DFT results

Compound, Symmetry, Method, Result
V₃Se₄, "P6₃/m, #176", DFT (r2SCAN), mean Bader basin volume (V) 10.7 Å³; mean Bader basin volume (Se) 27.5 Å³
Y₄CuAg₂Zn, "R3̄m, #166", DFT (r2SCAN), mean Bader basin volume (Y) 17.2 Å³; mean Bader basin volume (Cu) 26.5 Å³; mean Bader basin volume (Ag) 30.1 Å³; mean Bader basin volume (Zn) 26.9 Å³
TaNb₆W₅, "Immm, #71", DFT (r2SCAN), mean Bader basin volume (Ta) 17.2 Å³; mean Bader basin volume (Nb) 14.7 Å³; mean Bader basin volume (W) 19.7 Å³
Cs₂Pb(SeO₃)₂, "R3̄m, #166", DFT (r2SCAN), mean Bader basin volume (Cs) 33.3 Å³; mean Bader basin volume (Pb) 22.4 Å³; mean Bader basin volume (Se) 17.1 Å³; mean Bader basin volume (O) 17.3 Å³
Ru₂WAl, "Fm3̄m, #225", DFT (r2SCAN), mean Bader basin volume (Ru) 18.4 Å³; mean Bader basin volume (W) 14.3 Å³; mean Bader basin volume (Al) 5.4 Å³
GaSn₂Bi, "P4/mmm, #123", r2SCAN+rVV10, mean Bader basin volume (Ga) 21.9 Å³; mean Bader basin volume (Sn) 26.8 Å³; mean Bader basin volume (Bi) 29.8 Å³
Bi₅Ti₂O₁₂, "C2/m, #12", DFT (r2SCAN), mean Bader basin volume (Bi) 17.2 Å³; mean Bader basin volume (Ti) 6.9 Å³; mean Bader basin volume (O) 13.9 Å³
Mn₂Co₂NiPtAl₂, "P4̄m2, #115", DFT (r2SCAN), mean Bader basin volume (Mn) 10.5 Å³; mean Bader basin volume (Co) 14.3 Å³; mean Bader basin volume (Ni) 16.0 Å³; mean Bader basin volume (Pt) 23.0 Å³; mean Bader basin volume (Al) 5.8 Å³